First-principles data

With r²SCAN, we obtain for Zr5Pb3Se (P63/mcm) a D(E_F) of 0.35 per eV per atom.
Calculations on W(100)/ML ZrSe3 with r2SCAN+rVV10 with HSE06 band edges (remark: the sheet didn't stay whole; this method failed a lab check: a barrier's change between two contacts, against spectra) yield an n-SBH of 0.164 eV and a p-SBH of 1.06 eV.
Calculations on Rb6AlAs3 (P21/m) with HSE yield a calculated electronic band gap of 0.92 eV.
Calculations on S vacancy in MgCd4S5 (R3m) (site 3a at 0 0 0.15, in the growth that favours it most) with r2SCAN+rVV10 with HSE06 band edges yield a formation energy for E_F in the middle of the band gap of 1.17 eV.